First-principles data

monoclinic C8H8Cu2N8 (010) (space group P21/c, monoclinic), Cu termination above N, from the bulk band edges by DFT-HSE06 -> surface electron affinity (EA) 2.26 eV
Fe5Ga (space group Cmmm), +1.6% biaxial strain in the (001) plane by MS-PBEl -> calculated E_gap 0.00 eV
monoclinic BaMo2TeO9, calculated at 300 K by DFT-r2SCAN -> phonon frequency below which 50% of the heat is carried 40 cm^-1, phonon frequency below which 90% of the heat is carried 283 cm^-1
amorphous Ti0.85La0.1Zr0.05O1.95 by r²SCAN+rVV10 (remark: a learned potential made the glass) -> harmonic specific heat at 500 K 0.720 J/(g K), harmonic specific heat at 600 K 0.747 J/(g K)
Cr3SeBr7 (space group P3m1) by r²SCAN+U+rVV10 shifted to the HSE06 gap -> calculated blueshift of the absorption onset from the bandgap 0.23 eV, lowest photon energy with direct absorption coefficient α_dir ≥ 10 μm⁻¹ 2.74 eV, direct absorption coefficient at 589 nm 0.00 per μm, ideal PCE at 0.5 μm absorber thickness (direct transitions only) 8.8 %
FePO4 (space group Cmcm), neutral O vacancy, site 8f at 0 0.24 0.05, O-rich by r²SCAN+U -> total moment difference (final − initial) 0.0 μ_B
ilmenite-type lithium metaarsenate by r²SCAN shifted to the HSE06 gap -> lowest photon energy with direct absorption coefficient α_dir ≥ 1 μm⁻¹ 6.07 eV, calculated blueshift of the absorption onset from the bandgap 0.22 eV, lowest photon energy with direct absorption coefficient α_dir ≥ 10 μm⁻¹ 6.52 eV, direct absorption coefficient at 589 nm 0.00 per μm, ideal PCE at 0.5 μm absorber thickness (direct transitions only) 0.0 %
double perovskite Ca2CrTaO6, calculated at 600 K by r²SCAN+U -> phonon thermal conductivity along the a axis 3.6 W/m·K, κ_L along b 3.3 W/m·K, κ_lat (c axis) 3.6 W/m·K